Computed values

We ran r²SCAN on Gd-155 Moessbauer spectrometry of tetragonal Co9GdSi2 [#141] and found that its Gd isomer shift relative to the SmPd3 source is 0.32 mm/s, its gadolinium nuclear quadrupole coupling e²Qq is 1.65 mm/s, its EFG Vzz (Gd) is 3.75 ×10²¹ V/m² and its EFG asymmetry (Gd) is 0.00.
When the 155Gd Mössbauer spectrum of Cs2GdYS4 [P-3m1] is calculated with r²SCAN+rVV10, the Gd isomer shift relative to the SmPd3 source is 0.51 mm/s, the gadolinium nuclear quadrupole coupling e²Qq is 2.16 mm/s, the EFG Vzz (Gd) is 4.91 ×10²¹ V/m² and the EFG asymmetry (Gd) is 0.01.
We ran r²SCAN on Gd-155 Moessbauer spectrometry of hexagonal Gd2Ge3Zn6 [#189] and found that its Gd isomer shift relative to the SmPd3 source is 0.66 mm/s, its gadolinium nuclear quadrupole coupling e²Qq is -2.44 mm/s, its EFG Vzz (Gd) is -5.55 ×10²¹ V/m² and its EFG asymmetry (Gd) is 0.00.